crystal; space group; theory; ratio of absorption cross-section to particle volume for a small sphere suspended in water at wavelengths of 400 to 700 nm [μm²/μm³]; ratio of absorption cross-section to particle volume for a small sphere suspended in water at wavelengths of 700 to 1350 nm [μm²/μm³]
ZrIn3; Pm-3m; r2SCAN; 15; 5.6
CoNiZnAl; P4mm; r2SCAN; 22; 5.2
tetragonal AlZn2Mg2; P4/mbm, tetragonal; r2SCAN; 9.8; 1.4
tetragonal GaTa4Ge; P4/mcc, tetragonal; r2SCAN; 11; 5.2
orthorhombic ZnSc2S; Cmcm, orthorhombic; r2SCAN; 32; 6.8
tetragonal Sn2InSe3; I4/mmm, tetragonal; r²SCAN+rVV10; 10; 3.9
orthorhombic Cu5NiSc6; Cmmm, orthorhombic; r2SCAN; 26; 8.9
B2 ZnMn; Pm-3m, cubic; r2SCAN; 16; 5.4
Sc4Ag2ZnIn; R-3m; r2SCAN; 21; 9.8
orthorhombic Y3BS2; Fddd, orthorhombic; r2SCAN; 17; 8.9
tetragonal Zn3Ag5; P4/mmm, tetragonal; r2SCAN; 26; 0.55
TiFeCo2Ir2Ga2; P-4m2; r2SCAN; 7.6; 2.7